Computed values

| Compound | Symmetry | Theory | Isochoric heat capacity (50 K) [J/(mol K)] | Isochoric heat capacity (100 K) [J/(mol K)] | Isochoric heat capacity (200 K) [J/(mol K)] | Isochoric heat capacity (298 K) [J/(mol K)] | Isochoric heat capacity (600 K) [J/(mol K)] | Isochoric heat capacity (1000 K) [J/(mol K)] |
|---|---|---|---|---|---|---|---|---|
| CaAgP | Pnma | r2SCAN | 23.1 | 47.4 | 65.4 | 70.2 | 73.8 | 74.4 |